Computed values

compound & space group & functional & result \\
\hline
monoclinic LaSn & P2_1/m & DFT-r2SCAN & volume of the conventional unit cell (Z = 2) 129.1 Å³; volume per atom 32.28 Å³ \\
In5P2As2Sb & I-4m2 & PET-OMat-S (machine-learned potential) & volume of the conventional unit cell (20 atoms) 592.6 Å³; volume per atom 29.63 Å³ \\
La2Cl5 & P21/m & r²SCAN+rVV10 & volume of the conventional unit cell (Z = 2) 387.2 Å³ \\
orthorhombic K2PtSe2 & Immm & r²SCAN+rVV10 & volume of the conventional unit cell 263.9 Å³; number of formula units Z 2 \\
cubic GeHfLiRh & F-43m & PET-OMAD-S (machine-learned potential) & volume of the conventional unit cell (16 atoms) 234.7 Å³ \\
Au2ReCl6 & P21/m & r²SCAN+rVV10 & volume of the conventional unit cell 468.4 Å³; number of formula units Z 2 \\
monoclinic dicopper tin trisulfide & - & PET-OMAD-S (machine-learned potential) & volume of the conventional unit cell (24 atoms) 468.4 Å³ \\
ZnTlAlSeTe3 & P1 & DFT-r2SCAN & volume of the conventional unit cell 219.5 Å³; number of formula units Z 1 \\
tetragonal Ni4Se & P-42_1c & SevenNet-0 (machine-learned potential) & volume of the conventional unit cell (10 atoms) 123.5 Å³ \\
trigonal Cs4Pb3Sb4Sn & P3m1 & DFT-r2SCAN & volume of the conventional unit cell (12 atoms) 515.8 Å³ \\
monoclinic CSi7 & C2/m & DFT-r2SCAN & volume of the conventional unit cell (32 atoms) 555.1 Å³; volume per atom 17.35 Å³ \\
ilmenite-type zinc metatitanate & R-3 & DFT-PBEsol & volume of the conventional unit cell (hexagonal axes) 307.9 Å³; number of atoms in the cell 30; volume per atom 10.26 Å³ \\
monoclinic AgHfNaTe3 & P2_1/m & r²SCAN+rVV10 & volume of the conventional unit cell 333.1 Å³; number of formula units Z 2 \\
orthorhombic InKSe & Cmcm & PET-OMat-S (machine-learned potential) & volume of the conventional unit cell 363.1 Å³; number of formula units Z 4 \\
trigonal CaO6SeZr & P312 & DFT-r2SCAN & volume of the conventional unit cell (9 atoms) 116.4 Å³ \\
trigonal Al2As2GaP & P3m1 & DFT-r2SCAN & volume of the conventional unit cell 132.0 Å³; number of formula units Z 1 \\
rhombohedral MnNi3Se6 & R-3 & DFT-PBEsol & volume of the conventional unit cell (hexagonal axes) 502.1 Å³; number of formula units Z 3; volume per atom 16.74 Å³ \\
monoclinic FeO6RuTi2 & Cm & DFT-r2SCAN & volume of the conventional unit cell 282.4 Å³; number of atoms in the cell 20 \\
cubic AlDy & Pm-3m & DFT-r2SCAN & volume of the conventional unit cell (Z = 1) 46.00 Å³ \\
WGeSi & I4mm & DFT (LDA) & volume of the conventional unit cell 83.98 Å³; number of atoms in the cell 6; volume per atom 14.00 Å³ \\
tetragonal palladium silicide & P4/nmm & DFT-HSE06 & volume of the conventional unit cell 86.85 Å³; number of formula units Z 2; volume per atom 14.47 Å³ \\
trigonal CaGa4N4 & P-3m1 & r²SCANh & volume of the conventional unit cell 111.3 Å³; number of formula units Z 1 \\
orthorhombic potassium triniobate & Cmcm & r²SCAN+rVV10 & volume of the conventional unit cell 714.7 Å³; number of atoms in the cell 48; volume per atom 14.89 Å³ \\
trigonal S6Sn2Ti & P-31m & r²SCAN+D3(BJ) & volume of the conventional unit cell 198.4 Å³; number of atoms in the cell 9 \\